Computed values

formula; space group; functional; remark; result
BiScO3 (bismuth scandate); R3c, rhombohedral; DFT (r2SCAN); -; unit cell volume (hexagonal axes, Z = 6) 414.0 Å³
TiO2 (titanium dioxide); P6222, hexagonal; DFT (r2SCAN); -; "conventional cell volume 178.1 Å³; number of atoms in the cell 9"
Sr16Ti7IrO31F; P4mm, tetragonal; r2SCANh; -; "unit-cell volume 759.9 Å³; number of formula units Z 1"
YPd2Al; P63/mmc, hexagonal; r2SCAN+D3(BJ); -; conventional cell volume (8 atoms) 147.1 Å³
NbOCl2; C2; r2SCAN+rVV10; -; "unit-cell volume 322.1 Å³; number of atoms in the cell 16"
Ca5Mg4V6O24; I4122; r2SCAN+U+rVV10; -; "conventional cell volume 1889 Å³; number of formula units Z 4"
Y3Au2In; P4/mmm; DFT (r2SCAN); -; "volume of the unit cell 145.3 Å³; number of atoms in the cell 6"
quartz (silica); P3221, trigonal; DFT (r2SCAN); doubtful; "cell volume 113.9 Å³; number of atoms in the cell 9"